LiGeBr3 in R3c / r²SCAN+rVV10 / average energy of the polar LO modes 28 meV / static dielectric constant ε0 in the Fröhlich polaron model 10.1